At the r²SCAN+U level, the (21-34) surface of TiNb3O6 (space group R-3) (ending in TiNb3O6 over TiNb3O6) shows a work function of 3.22 eV. According to r²SCAN+rVV10, the (011) surface of Ca2BiO4 (space group Pbam) has a work function of 3.95 eV. According to DFT (r2SCAN), the (001) surface of LaPt2Ge2 (space group P4/nmm) (ending in Ge over 2 Pt) has a work function of 4.58 eV. According to DFT (r2SCAN), a (110) slab of ScAg4 (space group I4/m, #87) (terminated by Ag over Ag and Sc) has a work function of 4.21 eV. At the DFT (PBEsol) level, a (010) slab of RbO2 (space group C2/c, #15) (4.5 Å slab) shows a work function of 3.43 eV. At the r²SCAN+rVV10 level, a (110) slab of La3Se4 (space group I-43d, #220) (terminated by La over Se) shows a work function of 2.30 eV. At the DFT (r2SCAN) level, a (110) slab of HfTi2N (space group Cmmm, #65) (terminated by half a plane of Hf over Ti) shows a work function of 3.79 eV. At the hybrid DFT (HSE06) level, the (10-10) surface of NiWP2 (space group P63/mmc) (11.5 Å film) shows a work function of 5.04 eV.